Ga$_{2}$CuSi$_{2}$ (Cmcm) / r2SCAN / unit cell volume (160 atoms) 2744 Å³
ZrIrGe (Pnma) / r2SCAN+rVV10 / cell volume 199.6 Å³ / number of atoms in the cell 12
PtK$_{2}$P$_{2}$ (Cmcm) / PBEsol / unit cell volume 515.7 Å³ / number of formula units Z 4
Ni$_{6}$CoW (Fmmm) / PBEsol / volume of the unit cell (32 atoms) 349.2 Å³
AlScP$_{2}$ (Pnma) / r2SCAN+rVV10 / conventional cell volume (16 atoms) 321.6 Å³
RhAsO4 (Cmmm) / MS-PBEl / volume of the conventional unit cell (Z = 2) 122.6 Å³ / volume per atom 10.22 Å³
cubic trisodium bismuthide / MACE-MPA-0 (machine-learned potential) / unit cell volume (Z = 4) 454.2 Å³ / volume per atom 28.39 Å³
indium orthovanadate-V / BEEF-vdW / cell volume V 138.4 Å³ / number of atoms in the cell 12 / volume per atom 11.53 Å³